At the DFT (r2SCAN) level, CeAu3Al7 (R-3c) shows a magnetic moment per atom of 0.00 μB per atom.
According to r²SCAN with spin–orbit coupling, p-type transport in KPrTe$_{2}$ (R$\bar{3}$m) has a S at carrier concentration 1e+18 cm⁻³ and T = 900 K of 584 uV/K, a S at carrier concentration 1e+19 cm⁻³ and T = 900 K of 390 uV/K, a S at carrier concentration 1e+20 cm⁻³ and T = 900 K of 211 uV/K and a S at carrier concentration 1e+21 cm⁻³ and T = 900 K of 86 uV/K.
At the r²SCAN+rVV10 level, Fr$_{2}$HgPo$_{2}$ (C2/m) shows a hole effective mass at 25° from [101] of 0.50 m₀, an effective mass of holes in the b direction of 0.54 m₀ and a m$_{h}$ at 26° to [001] of 1.6 m₀.
According to DFT (r2SCAN), Cr$_{2}$AgAu$_{9}$ (P4/mmm) has a magnetic moment per atom of 0.76 μB per atom.
At the r²SCAN+rVV10 with HSE06 band edges level, a Cd-site vacancy in Mg$_{2}$Cd$_{2}$TeSe$_{3}$ (C2) shows a spectral width of the emission at T = 300 K (e⁻ capture, initial q = -1) of 0.36 eV.
At the DFT (r2SCAN) level, V$_{6}$ReFe (I4/mmm) shows a bulk modulus B of 199 GPa.
At the r²SCAN shifted to the HSE06 gap level, cesium metagermanate (P2$_{1}$/c) shows a long-wavelength refractive index of 1.68, a high-frequency dielectric constant of 2.81, a refractive index at a wavelength of 589 nm of 1.70, a Δn (long-wavelength limit) of 0.019, a birefringence at 589 nm of 0.019 and an Abbe no. of 44.
At the DFT-PBEsol level, CaSbAsO$_{6}$ (P$\bar{3}$1m) (remark: doubtful: two programs disagree under PBEsol) shows a directionally averaged hole effective mass (harmonic mean) of 4.201 m₀.